First-principles data

When hexagonal RuMnAs (space group P-62m) is calculated with r2SCAN, the nearest-neighbour bond length d(Ru–As) is 2.46 Å and the nearest-neighbour bond length d(Mn–As) is 2.63 Å.

When hexagonal Al$_{3}$NiY$_{3}$Ge$_{2}$ (space group P-62m) is calculated with r2SCAN, the Δ$_{SC}$ is 0.060 meV, the London penetration depth λ$_{L}$ is 73 nm, the coherence length is 1000 nm, the electronic specific heat coefficient γ including electron-phonon enhancement is 12 mJ/(K² mol of formula units), the D(E$_{F}$) including both spins is 0.42 per eV per atom and the unscreened plasma frequency is 3.2 eV.

When triclinic C$_{20}$H$_{22}$Br$_{2}$N$_{2}$O$_{2}$ (space group P-1) is calculated with r2SCAN+rVV10, the B/G is 2.87, the compressional wave velocity is 3.55 km/s, the shear wave velocity is 1.73 km/s, the average sound speed v$_{avg}$ is 1.94 km/s, the Debye temperature θ$_{D}$ is 271 K and the lower limit of lattice thermal conductivity is 0.86 W/(m K).

When cubic InRu$_{6}$La$_{12}$ (space group Im-3) is calculated with r2SCAN, the interband imaginary permittivity ε″ at 0.5 eV is 75, the interband imaginary permittivity ε″ at 0.75 eV is 49, the interband imaginary permittivity ε″ at 1 eV is 34, the interband imaginary permittivity ε″ at 1.25 eV is 32, the interband imaginary permittivity ε″ at 1.5 eV is 31 and the interband imaginary permittivity ε″ at 2 eV is 24.

When Cs2ZrO3 (space group Cmcm) is calculated with r2SCAN shifted to the HSE06 gap, the refractive index n along [100] at λ = 589 nm is 1.83, the real part of the refractive index for E ∥ b at 589 nm is 1.88 and the n (E ∥ c, λ = 589 nm) is 1.85.

We ran r2SCAN on tetragonal Hf$_{4}$GeP (space group P4/mcc) and found that its ω$_{p}$ is 3.75 eV, its RMS Fermi velocity is 5.57 ×10⁵ m/s, its electrical resistivity times electron MFP is 21.1 ×10⁻¹⁶ Ω m², its ω$_{p}$,min is 2.21 eV, its ħω_p (max) is 5.69 eV and its ρλ product along the best axis is 9.93 ×10⁻¹⁶ Ω m².

When rhombohedral FeBiO$_{3}$ (space group R3c) is calculated with r2SCAN (remark: doubtful), the hole conductivity effective mass (directional harmonic mean) is 1.559 mₑ.

We ran PBEsol on tetragonal CrV$_{3}$C$_{4}$ (space group P4/mmm) and found that its theoretical bandgap energy is 0.00 eV.

We ran HSE06 on the Ta$_{W}$–H$_{i}$ complex in 2H-WSe$_{2}$ (space group P6$_{3}$/mmc) and found that its binding energy of the complex (E$_{F}$ at the VBM, energy released on pairing) is 0.68 eV, its binding energy of the complex (E$_{F}$ at midgap, energy released on pairing) is 0.68 eV, its binding energy of the complex (E$_{F}$ at the CBM, energy released on pairing) is 0.41 eV and its binding energy of the complex (neutral pair from neutral constituents, energy released on pairing) is 1.86 eV.

When Ca2Au3Al4Si2 (space group Cmmm) is calculated with r2SCAN, the main component V$_{zz}$ of the EFG tensor at Ca is 1.24 ×10²¹ V/m², the η$_{Q}$(Ca) is 0.33, the magnitude of the Ca quadrupole coupling constant is 1.23 MHz, the highest nuclear quadrupole resonance frequency of calcium is 0.260 MHz and the main component V$_{zz}$ of the EFG tensor at Si is 2.09 ×10²¹ V/m².

We ran r2SCAN with HSE06's shift on a-Si$_{0.72}$Ca$_{0.16}$P$_{0.06}$Ti$_{0.06}$O$_{1.87}$ (remark: a learned potential made the glass) and found that its refractive index at 633 nm is 1.558.

We ran r2SCAN on MgZrO3 (space group R-3) and found that its shear modulus is 77 GPa and its elastic modulus (E) is 198 GPa.

We ran WC on the (100) surface plane of orthorhombic AlGaAsSb (space group Pmm2) (6.3 Å thick film) (remark: doubtful) and found that its vacuum work function is 4.65 eV.

We ran r2SCAN+U on monoclinic Mo$_{2}$CaBa$_{3}$O$_{9}$ (space group C2) and found that its hole effective mass along the b axis is 2.2 mₑ, its hole effective mass along the c axis is 3.2 mₑ and its hole effective mass along a is 11 mₑ.

We ran r2SCAN + spin-orbit coupling on electrons in HgGeTe (space group P3m1) (remark: The undoped crystal's own electrons and holes change the coefficient by 10 μV/K or more up to 10²¹ per cm³ at 300 K, up to 10²¹ at 600 K and up to 10²¹ at 900 K, and the second set's often at heavier doping and lower temperature too. Those values hang on the overlap, and on giving electrons and holes the same relaxation time. r2SCAN can close a real gap. HSE06 gives these bands no gap) and found that its maximum PF/τ at 300 K is 1.0 ×10¹⁰ W/(m K² s), its maximum PF/τ at 600 K is 3.4 ×10¹⁰ W/(m K² s) and its maximum PF/τ at 900 K is 7.1 ×10¹⁰ W/(m K² s).

We ran r2SCAN with HSE06 band edges on Mg$_{Li}$ in hexagonal Os$_{2}$Mg$_{4}$LiH$_{13}$ (space group P6$_{3}$/mmc) (remark: further charges may be stable) and found that its ZPL energy for hole capture by the 0 charge state is 4.20 eV, its d$_{FC}$ (hole capture, initial charge state 0) is 0.60 eV, its average phonon energy for hole capture in charge state 0 is 61 meV, its lower bound on the Huang–Rhys factor S for hole capture in charge state 0 is 9.8, its classical energy barrier for hole capture by multiphonon emission at charge 0 is 5.34 eV and its PL peak position for radiative hole capture by the 0 charge state is 3.59 eV.

When La3AsO3 (space group C2/m) (at 300 K) is calculated with r2SCAN, the cubic anharmonic force as a percentage of the harmonic force at classical thermal displacements is 16, the four-phonon share of heat-carrying phonon scattering in per cent is 7 and the off-diagonal contribution to lattice thermal conductivity in percent is 10.

We ran r2SCAN+U shifted to the HSE06 gap on orthorhombic NiLiGeO$_{4}$ (space group Imma) and found that its theoretical absorption onset relative to the band gap is 0.40 eV, its direct absorption edge (α = 10 μm⁻¹) is 2.46 eV, its linear absorption coefficient (direct transitions, 589 nm) is 0.00 per μm and its ideal solar cell efficiency η (thickness L = 0.5 μm, direct absorption) is 11.1 %.

In the lab, unstrained CaF2 (fluorite, Fm-3m) shows a smallest direct gap of 11.7 eV (single crystal, Γ15-Γ1 interband transition, above exciton peak, reflection spectra). When cubic CaF$_{2}$ (under uniaxial strain of +1% in the [110] direction) is calculated with TASK, the theoretical minimum direct band gap is 10.48 eV.

We ran r2SCAN on Cs2K2ZnAs2 (space group R-3m, #166) (fixed Cs2K2ZnSb2 cell) and found that its lowest zone-centre optic mode frequency (negative when imaginary) is 33.48 cm-1.

When rhombohedral Al$_{4}$ZnCdO$_{8}$ (space group R3m) is calculated with Hartree-Fock, the shear modulus (VRH average) is 82.92 GPa, the Young's modulus (Voigt–Reuss–Hill average) is 220.0 GPa, the elastic modulus C$_{11}$ is 350.0 GPa, the elastic modulus C$_{12}$ is 145.7 GPa, the elastic modulus C$_{13}$ is 131.2 GPa and the elastic modulus C$_{33}$ is 388.3 GPa.

When tetragonal AlInMg$_{2}$Sr (space group I4mm) is calculated with HSE06, the density of states within about 0.2 eV of the Fermi energy is 0.489 states/eV per atom.

When the (001) surface plane of orthorhombic In$_{2}$PdYb (space group Cmcm) (terminated by In over YbPd) is calculated with r2SCAN, the surface relaxation Δz of the outer In atoms (relative to the slab center, outward positive) is -0.05 Å.

When La$_{Sr}$ (q = 0) in monoclinic LaSr$_{2}$SbO$_{6}$ (space group P2$_{1}$/c) (40-atom host supercell, chemical potentials taken from the elemental phases) is calculated with r2SCAN, the formation energy E$_{f}$ is 0.60 eV.

We ran HSEsol on tetragonal GaTiSc$_{2}$ (space group P4/mmm) and found that its elastic modulus C$_{13}$ is 79.08 GPa, its elastic modulus C$_{33}$ is 111.6 GPa, its elastic modulus C$_{44}$ is 100.8 GPa, its ν (Hill average) is 0.248, its aggregate compressional wave velocity V$_{P}$ is 5.993 km/s and its polycrystalline transverse sound velocity is 3.471 km/s.

When Ti4W (space group I4/m) is calculated with HSE06, the theoretical bandgap energy is 0.00 eV.

When monoclinic MnCdRbCl$_{5}$ (space group C2/c) is calculated with r2SCAN+U+rVV10, the mean atoms-in-molecules (AIM) basin volume for Rb is 27.9 Å3, the mean atoms-in-molecules (AIM) basin volume for Cd is 16.1 Å3, the mean atoms-in-molecules (AIM) basin volume for Mn is 14.3 Å3 and the mean atoms-in-molecules (AIM) basin volume for Cl is 33.4 Å3.

We ran HSE06 on monoclinic PdCoCs$_{2}$O$_{4}$ (space group C2/m) and found that its theoretical lowest direct bandgap is 2.32 eV.

When V7Sn (space group I4/mmm) is calculated with PBEsol, the density of states within about 0.2 eV of the Fermi energy is 1.304 states/eV per atom, the shear modulus (VRH average) is 57.67 GPa, the Young's modulus (Voigt–Reuss–Hill average) is 156.7 GPa, the elastic modulus C$_{11}$ is 258.8 GPa, the elastic modulus C$_{12}$ is 142.9 GPa and the elastic modulus C$_{13}$ is 146.8 GPa.

When V$_{C}$ (q = 0) (site 1 of 4) in triclinic MoSi$_{3}$C$_{4}$ (space group P1) (supercell size: 32 atoms) is calculated with r2SCAN, the average outward breathing displacement of the defect's nearest neighbours is 0.093 Å.

We ran r2SCAN+rVV10 on C13H10N2O8 (space group P-1) and found that its number of electrons in occupied 2p states per C atom is 2.5, its DOS-weighted average of E − E$_{VBM}$ over occupied C 2p states is -4.95 eV, its number of electrons in occupied 1s states per H atom is 0.6, its DOS-weighted average of E − E$_{VBM}$ over occupied H 1s states is -6.83 eV, its number of electrons in occupied 2p states per O atom is 4.7 and its DOS-weighted average of E − E$_{VBM}$ over occupied O 2p states is -3.31 eV.

We ran PBEsol+DMFT on tetragonal CrCa$_{2}$O$_{4}$ (space group I4/mmm) ([110], [001] shear strain component = +1.5%) and found that its maximum long-time d-shell magnetic moment in the paramagnetic phase is 1.744 μ_B, its largest equal-time local magnetic moment of any d shell is 2.282 μ_B and its quasiparticle mass renormalisation is 3.476.